DFT results

compound & space group & method & result \\
\hline
NiPdSb & F$\bar{4}$3m & DFT-HSE06 & unit cell volume 202.7 Å³; number of atoms in the cell 12 \\
Ga$_{3}$Ni$_{2}$Co$_{2}$Hf & P$\bar{4}$m2 & MS2 & conventional cell volume (8 atoms) 100.8 Å³ \\
AlIn$_{2}$SbAs$_{2}$ & P3m1 & DFT-PBEsol & unit-cell volume (Z = 1) 170.4 Å³; volume per atom 28.40 Å³ \\
CuAgZn & P3m1 & SevenNet-l3i5 (machine-learned potential) & unit-cell volume (3 atoms) 45.16 Å³; volume per atom 15.05 Å³ \\
β-NaN$_{3}$ & - & DFT-r2SCAN & unit cell volume (hexagonal axes) 172.2 Å³; number of atoms in the cell 12 \\
Al2SbP & I-42d & TPSS & cell volume V (32 atoms) 837.4 Å³ \\
Be$_{3}$MgO$_{4}$ & Cm & MACE-MPA-0 (machine-learned potential) & cell volume V (Z = 2) 133.7 Å³; volume per atom 8.356 Å³ \\
hexagonal close-packed Pt & - & PBE+rVV10L & unit-cell volume (2 atoms) 31.14 Å³ \\
Sn$_{2}$GaSb & R$\bar{3}$m & r2SCAN+rVV10 & unit-cell volume (hexagonal axes, 12 atoms) 304.4 Å³ \\
Al$_{2}$Ga$_{3}$PSb$_{4}$ & R3m & MACE-MPA-0 (machine-learned potential) & unit cell volume (hexagonal axes) 843.1 Å³; number of formula units Z 3 \\
SiGe$_{2}$ & P$\bar{6}$m2 & AM05 & cell volume V (Z = 4) 264.2 Å³; volume per atom 22.01 Å³ \\
scheelite WCaO$_{4}$ & - & DFT-HSE06 & unit cell volume (Z = 4) 315.8 Å³; volume per atom 13.16 Å³ \\
TaCsO$_{3}$ & R$\bar{3}$ & MACE-MPA-0 (machine-learned potential) & volume of the unit cell (hexagonal axes, 30 atoms) 580.6 Å³; volume per atom 19.35 Å³ \\
Hf6RuTeSe & P-6 & DFT-r2SCAN & volume of the unit cell (9 atoms) 180.5 Å³ \\
MoMn4Fe18B6 & F-43m & DFT-PBE & unit-cell volume 1168 Å³; number of formula units Z 4 \\
tetragonal LaOF & - & DFT-r2SCAN & cell volume (6 atoms) 96.78 Å³; volume per atom 16.13 Å³ \\
MgAgInSn & Cm & DFT-PBEsol & cell volume V (8 atoms) 188.6 Å³; volume per atom 23.57 Å³ \\
Ni$_{5}$F$_{12}$ & P2/m & r2SCAN+U & cell volume V (Z = 1) 193.8 Å³; volume per atom 11.40 Å³ \\
Y$_{3}$NaSe$_{4}$ & I4/mmm & DFT-r2SCAN & conventional cell volume (16 atoms) 385.1 Å³; volume per atom 24.07 Å³ \\
TaCrAl & Imma & DFT-r2SCAN & volume of the unit cell (Z = 4) 180.7 Å³ \\
Ga2SbP & P-4m2 & DFT-PBEsol & unit cell volume 96.25 Å³; number of atoms in the cell 4; volume per atom 24.06 Å³ \\
HgAg$_{2}$GeSeTe$_{3}$ & Ama2 & PET-OMat-S (machine-learned potential) & volume of the unit cell (32 atoms) 1019 Å³ \\
BaLu2Se4 & Fd-3m & MACE-MPA-0 (machine-learned potential) & conventional cell volume (56 atoms) 1853 Å³; volume per atom 33.09 Å³ \\
ZnMgS$_{2}$ & P$\bar{4}$m2 & DFT (LDA) & volume of the unit cell (4 atoms) 80.50 Å³; volume per atom 20.13 Å³ \\
KIO3 & P21/m & DFT-r2SCAN & conventional cell volume (Z = 2) 194.3 Å³; volume per atom 19.43 Å³ \\
HfScCsO$_{4}$ & P$\bar{1}$ & DFT-r2SCAN & unit-cell volume (14 atoms) 250.6 Å³; volume per atom 17.90 Å³ \\
Ag$_{2}$BaTe$_{2}$ & P$\bar{3}$m1 & DFT-PBEsol & volume of the conventional unit cell (5 atoms) 148.7 Å³ \\
SnNb$_{2}$Pb$_{3}$O$_{9}$ & Cm & DFT-PBEsol & cell volume (Z = 2) 440.2 Å³ \\
Al$_{4}$CuRh & C2/m & PET-OMat-S (machine-learned potential) & unit-cell volume 171.6 Å³; number of atoms in the cell 12 \\
TiHfO$_{4}$ & P2$_{1}$/m & DFT-PBEsol & volume of the conventional unit cell (12 atoms) 126.3 Å³; volume per atom 10.53 Å³ \\
NiCoPdPt$_{3}$Si$_{6}$ & Pm & DFT-PBEsol & unit-cell volume (Z = 1) 158.8 Å³; volume per atom 13.23 Å³ \\
SnInCaH & P3m1 & HISS & volume of the unit cell 92.54 Å³; number of formula units Z 1 \\